Calculated properties

r²SCAN run on Rb2BiMoO4(PO4) (space group Ibca) finished: mean atoms-in-molecules (AIM) charge on Rb = 0.90 e, mean atoms-in-molecules (AIM) charge on Bi = 2.15 e, mean atoms-in-molecules (AIM) charge on Mo = 2.69 e, mean atoms-in-molecules (AIM) charge on P = 3.86 e, mean atoms-in-molecules (AIM) charge on O = -1.31 e
r²SCAN run on W3P (space group I-42m) finished: mean atoms-in-molecules (AIM) charge on W = 0.43 e, mean atoms-in-molecules (AIM) charge on P = -1.30 e
r²SCAN run on Ti3Ni2Pt2As4 (space group Pm) finished: mean atoms-in-molecules (AIM) charge on Ti = 1.48 e, mean atoms-in-molecules (AIM) charge on Ni = -0.17 e, mean atoms-in-molecules (AIM) charge on Pt = -0.82 e, mean atoms-in-molecules (AIM) charge on As = -0.62 e
r²SCAN run on Y2PtSi (space group P2_1/m) finished: mean atoms-in-molecules (AIM) charge on Y = 1.72 e, mean atoms-in-molecules (AIM) charge on Pt = -2.06 e, mean atoms-in-molecules (AIM) charge on Si = -1.37 e
r²SCAN run on Ba3MgIn (space group Cmcm) finished: mean atoms-in-molecules (AIM) charge on Ba = 0.87 e, mean atoms-in-molecules (AIM) charge on Mg = -0.86 e, mean atoms-in-molecules (AIM) charge on In = -1.76 e
r²SCAN run on Sr2ZrF8 (space group I-42m) finished: mean atoms-in-molecules (AIM) charge on Sr = 1.74 e, mean atoms-in-molecules (AIM) charge on Zr = 2.91 e, mean atoms-in-molecules (AIM) charge on F = -0.80 e
r²SCAN run on Mg2ZnGa8 (space group P4/mmm) finished: mean atoms-in-molecules (AIM) charge on Mg = 1.58 e, mean atoms-in-molecules (AIM) charge on Zn = -0.02 e, mean atoms-in-molecules (AIM) charge on Ga = -0.39 e
r²SCAN run on Li4B9S9 (space group P-1) finished: mean atoms-in-molecules (AIM) charge on Li = 0.90 e, mean atoms-in-molecules (AIM) charge on B = 0.90 e, mean atoms-in-molecules (AIM) charge on S = -1.30 e
r²SCAN run on La2Pt6CuB (space group R-3m) finished: mean atoms-in-molecules (AIM) charge on La = 1.69 e, mean atoms-in-molecules (AIM) charge on Pt = -0.64 e, mean atoms-in-molecules (AIM) charge on Cu = 0.11 e, mean atoms-in-molecules (AIM) charge on B = 0.36 e
r²SCAN+U run on uraninite (urania) finished: mean atoms-in-molecules (AIM) charge on U = 2.63 e, mean atoms-in-molecules (AIM) charge on O = -1.32 e
r²SCAN+rVV10 run on RbKS (space group Pnma) finished: mean atoms-in-molecules (AIM) charge on Rb = 0.77 e, mean atoms-in-molecules (AIM) charge on K = 0.76 e, mean atoms-in-molecules (AIM) charge on S = -1.53 e
r²SCAN+rVV10 run on KSrHgSb (space group F-43m) finished: mean atoms-in-molecules (AIM) charge on K = 0.72 e, mean atoms-in-molecules (AIM) charge on Sr = 1.40 e, mean atoms-in-molecules (AIM) charge on Hg = -0.49 e, mean atoms-in-molecules (AIM) charge on Sb = -1.63 e
r²SCAN run on Cs3HgSn4 (space group Pmmn) finished: mean atoms-in-molecules (AIM) charge on Cs = 0.71 e, mean atoms-in-molecules (AIM) charge on Hg = -0.60 e, mean atoms-in-molecules (AIM) charge on Sn = -0.38 e
r²SCAN run on iron thioaluminate (FeAl2S4) (space group I-4) finished: mean atoms-in-molecules (AIM) charge on Fe = 1.10 e, mean atoms-in-molecules (AIM) charge on Al = 2.34 e, mean atoms-in-molecules (AIM) charge on S = -1.45 e
r²SCAN run on LaCu6Ga6 (space group Immm) finished: mean atoms-in-molecules (AIM) charge on La = 1.37 e, mean atoms-in-molecules (AIM) charge on Cu = -0.22 e, mean atoms-in-molecules (AIM) charge on Ga = -0.01 e
r²SCAN run on Pd5TlTe (space group P4/mmm) finished: mean atoms-in-molecules (AIM) charge on Pd = -0.15 e, mean atoms-in-molecules (AIM) charge on Tl = 0.45 e, mean atoms-in-molecules (AIM) charge on Te = 0.28 e
r²SCAN+rVV10 run on La3ScTe6 (space group Pnnm) finished: mean atoms-in-molecules (AIM) charge on La = 1.72 e, mean atoms-in-molecules (AIM) charge on Sc = 1.70 e, mean atoms-in-molecules (AIM) charge on Te = -1.14 e
r²SCAN run on Ag2Au2Sn (space group P4/mbm) finished: mean atoms-in-molecules (AIM) charge on Ag = 0.18 e, mean atoms-in-molecules (AIM) charge on Au = -0.44 e, mean atoms-in-molecules (AIM) charge on Sn = 0.51 e
r²SCAN run on Ag4Au5Ga (space group P-1) finished: mean atoms-in-molecules (AIM) charge on Ag = 0.20 e, mean atoms-in-molecules (AIM) charge on Au = -0.29 e, mean atoms-in-molecules (AIM) charge on Ga = 0.61 e
r²SCAN run on FePd12Cu3 (space group P4/mmm) finished: mean atoms-in-molecules (AIM) charge on Fe = 0.87 e, mean atoms-in-molecules (AIM) charge on Pd = -0.15 e, mean atoms-in-molecules (AIM) charge on Cu = 0.31 e
r²SCAN run on NdMnGe (space group P4/nmm) finished: mean atoms-in-molecules (AIM) charge on Nd = 1.21 e, mean atoms-in-molecules (AIM) charge on Mn = 0.42 e, mean atoms-in-molecules (AIM) charge on Ge = -1.63 e
r²SCAN+rVV10 run on KTlGa2Br8 (space group R-3) finished: mean atoms-in-molecules (AIM) charge on K = 0.87 e, mean atoms-in-molecules (AIM) charge on Tl = 0.78 e, mean atoms-in-molecules (AIM) charge on Ga = 1.40 e, mean atoms-in-molecules (AIM) charge on Br = -0.56 e
r²SCAN run on La4NiGa (space group P2_1/m) finished: mean atoms-in-molecules (AIM) charge on La = 0.87 e, mean atoms-in-molecules (AIM) charge on Ni = -1.72 e, mean atoms-in-molecules (AIM) charge on Ga = -1.76 e
r²SCAN run on Y6RhZn (space group I4/mmm) finished: mean atoms-in-molecules (AIM) charge on Y = 0.68 e, mean atoms-in-molecules (AIM) charge on Rh = -2.45 e, mean atoms-in-molecules (AIM) charge on Zn = -1.65 e
r²SCAN+rVV10 run on potassium thioantimonate (K3SbS4) (space group I-43m) finished: mean atoms-in-molecules (AIM) charge on K = 0.82 e, mean atoms-in-molecules (AIM) charge on Sb = 1.61 e, mean atoms-in-molecules (AIM) charge on S = -1.02 e
r²SCAN+rVV10 run on BaAu4As2 (space group C2/m) finished: mean atoms-in-molecules (AIM) charge on Ba = 1.44 e, mean atoms-in-molecules (AIM) charge on Au = -0.33 e, mean atoms-in-molecules (AIM) charge on As = -0.07 e
r²SCAN run on NaMnSb (space group P4/nmm) finished: mean atoms-in-molecules (AIM) charge on Na = 0.83 e, mean atoms-in-molecules (AIM) charge on Mn = 0.62 e, mean atoms-in-molecules (AIM) charge on Sb = -1.45 e
r²SCAN+rVV10 run on Rb2VSe5 (space group C2) finished: mean atoms-in-molecules (AIM) charge on Rb = 0.82 e, mean atoms-in-molecules (AIM) charge on V = 1.42 e, mean atoms-in-molecules (AIM) charge on Se = -0.61 e
r²SCAN run on Ag2H2P2O7 (space group Fddd) finished: mean atoms-in-molecules (AIM) charge on Ag = 0.76 e, mean atoms-in-molecules (AIM) charge on H = 0.67 e, mean atoms-in-molecules (AIM) charge on P = 3.87 e, mean atoms-in-molecules (AIM) charge on O = -1.51 e
r²SCAN+U run on BaFe(AsO4)2 (space group C2/m) finished: mean atoms-in-molecules (AIM) charge on Ba = 1.71 e, mean atoms-in-molecules (AIM) charge on Fe = 2.07 e, mean atoms-in-molecules (AIM) charge on As = 2.82 e, mean atoms-in-molecules (AIM) charge on O = -1.18 e
r²SCAN+rVV10 run on SrAu3Bi3 (space group P6_3/m) finished: mean atoms-in-molecules (AIM) charge on Sr = 1.46 e, mean atoms-in-molecules (AIM) charge on Au = -0.75 e, mean atoms-in-molecules (AIM) charge on Bi = 0.26 e
r²SCAN run on Mg2Ru2Ga (space group P4/mbm) finished: mean atoms-in-molecules (AIM) charge on Mg = 1.56 e, mean atoms-in-molecules (AIM) charge on Ru = -1.50 e, mean atoms-in-molecules (AIM) charge on Ga = -0.12 e